tetragonal KZnBN₂ (P4/mmm, tetragonal) / HSE / net moment 0.00 μB per formula unit
monoclinic Hf₂Ge₂Te₅Se (Cm, monoclinic) / r2SCAN+rVV10 / magnetic moment 0.00 μB/formula unit
orthorhombic UAu₂Al₂ (Cmme, orthorhombic) / LDA (remark: not the ground state) / magnetic moment per formula unit 2.19 μB
orthorhombic RbYCdSe₃ (Cmcm, orthorhombic) / r²SCAN / magnetic moment per formula unit 0.00 μB
zinc blende MgTe / r²SCAN / net magnetic moment 0.00 μB/formula unit
TaOsP (F-43m) / r²SCAN / net magnetic moment per formula unit 0.00 μB
rhombohedral LiB₁₂ (R3̄m, rhombohedral) / r²SCAN / net magnetic moment 0.00 μB/formula unit
orthorhombic Bi₂Fe₄O₉ (Pbam, orthorhombic) / r2SCAN+D3 (remark: D3 may have made this false; in its own antiferromagnetic order) / magnetic moment 0.00 μB/formula unit
tetragonal ZrTaC₂ (P4/nmm, tetragonal) / r²SCAN / total magnetic moment 0.00 μB per formula unit
monoclinic Cr₂AsPS₈ (Cm, monoclinic) / rVV10 (remark: another spin order may be lower) / magnetic moment per formula unit 5.99 μB
trigonal MgGeTeO₆ (P321, trigonal) / r²SCAN / magnetic moment 0.00 μB/formula unit
cubic KCuNiF₆ (F4̄3m, cubic) / r2SCAN+U / net magnetic moment 0.00 μB/formula unit
trigonal Cs₂LiCrF₆ (P3̄m1, trigonal) / PBE0-1/3 / magnetic moment 3.0 μB/formula unit
Pt2Se3 (R-3m) / rev-vdW-DF2 / magnetic moment per formula unit 0.00 μB
Mg3CdS4 (R-3m) / HSE / magnetic moment 0.00 μB/formula unit
orthorhombic PbSn₃O₈ (Cmmm, orthorhombic) / r2SCAN+rVV10 / magnetic moment per formula unit 0.00 μB